tetragonal Ti6Sn2O in I4/mmm
functional: DFT-r2SCAN
volume of the unit cell: 288.4 Å³
number of formula units Z: 2

rhombohedral Ru3Mo3Al2 in R32
functional: mBEEF
unit-cell volume (hexagonal axes, Z = 3): 342.2 Å³

BaMgCu in P4/nmm
functional: DFT-PBEsol
unit-cell volume (6 atoms): 169.1 Å³
volume per atom: 28.18 Å³

Na2SiO3 in Cmc21
functional: PET-MAD (a learned potential that was trained on r2SCAN), at its own relaxed structure and not DFT's
unit-cell volume: 305.0 Å³
number of atoms in the cell: 24